DFT (r2SCAN) predicts that NaGe2N3 (Cmc21) has an optical dielectric constant of 4.67, an ionic part of the relative permittivity of 4.41, a refr. index of 2.16, a birefringence δ of 0.088, a below-gap reflectance of 0.135 and an electronic part of the polarisability (α_el) of 9.60 Å³ per formula unit.

hybrid DFT (HSE06) predicts that monoclinic LaMgB5O10 (P21/c) has an optical dielectric constant of 2.99, a refr. index of 1.73, a birefringence δ of 0.032, a below-gap reflectance of 0.071 and an electronic part of the polarisability (α_el) of 15.1 Å³ per formula unit.